DFT results

Compound; Symmetry; System; Method; Remark; Result
WPt6Au; P4/mmm, tetragonal; Pd-for-Au substitution (Pd(Au)), 1 of 4 replaced; DFT-PBEsol; -; near-Fermi-level density of states (DOS, window half-width ≈ 0.4 eV) 0.767 states/eV per atom
Ca2Pd6GeB; R-3m, rhombohedral; -; DFT-r2SCAN; -; "mean Bader basin volume V_Bader of Ca 13.8 Å3; mean Bader basin volume V_Bader of Pd 20.8 Å3; mean Bader basin volume V_Bader of Ge 17.1 Å3; mean Bader basin volume V_Bader of B 6.2 Å3"
PuBrCl2; Cc, monoclinic; -; r²SCAN+rVV10; -; "magnetic moment on the plutonium atom 4.71 Bohr magnetons; magnetic moment on the bromine atom -0.04 Bohr magnetons"
LaAl3O6; C2/c, monoclinic; -; DFT-HSE06; -; "calculated lowest direct bandgap 5.78 eV; calculated band gap with SOC 5.71 eV"
Ti2Cu3; I4/mmm, tetragonal; -; DFT-r2SCAN; -; "Ti 3d partial density of states at the Fermi level per eV per Ti atom 0.90; Cu 3d partial density of states at the Fermi level per eV per Cu atom 0.11"
Ni8GaSb2; C2/m; -; DFT-r2SCAN; -; g(E_F) 0.75 per eV per atom
ordered Ba0.75Sr0.25Te; Cmmm, orthorhombic; -; r²SCAN+rVV10; -; "distance between the nearest strontium and tellurium atoms 3.41 Å; distance between the nearest barium and tellurium atoms 3.47 Å"
Zn9Mn3(PO4)8; P-1, triclinic; -; r²SCAN+U; -; electron effective mass m* 0.47 m_0
NpP2S6; P42/m, tetragonal; -; DFT-HSE06; -; calculated lowest direct bandgap 1.81 eV
antifluorite dimagnesium carbide; -; vacancy on the C sublattice (V(C)), under the most favorable growth conditions for the defect; r²SCAN with HSE06 band edges; further charges may be stable; "formation energy at the VBM for charge state +2 -0.37 eV; formation energy at the VBM for charge state +1 0.96 eV; formation energy at the VBM for charge state 0 2.34 eV"
TiCuIn; P63/mmc, hexagonal; -; DFT-r2SCAN; -; "real part of the relative permittivity at 633 nm 1.5; imaginary part of the relative permittivity at 633 nm 18"
Ti3TaC4; Cmmm, orthorhombic; -; DFT-r2SCAN; -; g(E_F) 0.21 per eV per atom
BiAuIn4Se8; R3m, rhombohedral; -; r²SCAN+rVV10; -; "VBM-referenced center of mass of the occupied In 5s partial DOS -6.04 eV; In 5p electron count per atom (filled states) 1.6; Se 4p electron count per atom (filled states) 4.5; VBM-referenced center of mass of the occupied Se 4p partial DOS -2.57 eV"
BaHAt; P4/nmm, tetragonal; neutral interstitial Ba (Ba(i)), relative to the pure elements, supercell of 24 atoms; MS1; -; ΔE_f 4.13 eV
MnFePt14; Amm2, orthorhombic; -; DFT-r2SCAN; -; net magnetization 0.00 μB per atom
amorphous In88Si12 oxide; -; -; r²SCAN+rVV10; a learned potential made the glass; "average Z*(In) 3.25 e; average Z*(O) -2.08 e; average Z*(Si) 3.23 e"
body-centered cubic vanadium; -; -; DFT-r2SCAN; -; "V 3d electron count per atom (filled states) 4.0; occupied V 3d band center relative to the Fermi level -1.33 eV"
YRh3Sn2; P6/mmm; -; DFT-r2SCAN; -; g(E_F) 0.38 per eV per atom
TaMoAu; Cmmm, orthorhombic; -; MN15-L; -; near-Fermi-level density of states (DOS, window half-width ≈ 0.4 eV) 0.638 states/eV per atom
Fe8NiGa3; P1; close pair; SevenNet-l3i5 (machine-learned potential); doubtful: the cells may differ in a second way, such as a distortion that only some of them made, so their differences needn't come from the stated change; defect pairing energy (negative when pairing is favourable) 0.095 eV
SrPtAl6; P4/mmm, tetragonal; Ag-for-Pt substitution (Ag(Pt)), 1 of 4 replaced; DFT-HSE06; -; near-Fermi-level density of states (DOS, window half-width ≈ 0.4 eV) 0.239 states/eV per atom
C16H16CuN4O8; P-1, triclinic; -; r²SCAN+rVV10; -; "N 2p electron count per atom (filled states) 3.6; VBM-referenced center of mass of the occupied N 2p partial DOS -6.39 eV; H 1s electron count per atom (filled states) 0.5; VBM-referenced center of mass of the occupied H 1s partial DOS -7.58 eV; Cu 3d electron count per atom (filled states) 9.2; VBM-referenced center of mass of the occupied Cu 3d partial DOS -2.82 eV"
Hf2Ni9Sb; P4/mmm, tetragonal; -; DFT-r2SCAN; -; K_0 194 GPa
SrMgZnSb2(0001); P3m1, trigonal; -; DFT-r2SCAN; -; surface energy σ 0.46 J/m^2
BaMg2Hf2O7; I4/mmm, tetragonal; -; DFT-r2SCAN; -; "E_hull 54 meV per atom; atomisation energy per atom 6.58 eV per atom; density ρ 7.16 g cm⁻³; ΔE_f with SOC -3.409 eV per atom"
PdTe/AlN(0001); -; -; DFT-r2SCAN; -; interface energy 1.87 J/m^2
Ra4CaCu2O6(CO3); Amm2, orthorhombic; -; r²SCAN+U; -; formation enthalpy -2.29 eV per atom
Cs2ScAlTe4; C2, monoclinic; -; AM05; -; volume 43.6 Å3/atom
BeZnGe2As4; I-42m, tetragonal; -; HSE06 with spin–orbit coupling; -; "m_e* (lightest direction) 0.13 m_0; largest principal electron effective mass 0.15 m_0; density-of-states mass of conduction electrons 0.22 m_0; effective DOS N_c (T = 300 K) 2.6e+18 per cm³; effective mass (holes) 0.32 m_0; smallest eigenvalue of the hole effective mass tensor 0.28 m_0"
SrNiP; P63/mmc, hexagonal; -; DFT-r2SCAN; -; volume 19.8 Å3/atom
CoZn; P21/m, monoclinic; -; DFT-r2SCAN; -; "shear modulus 58 GPa; Young's modulus (Y) 154 GPa"
LiInMo3O8; P3m1, trigonal; interstitial H (H(i)); r²SCAN with HSE06 band edges; -; "number of unpaired electrons (q = +1) 0.00; number of unpaired electrons (q = 0) 1"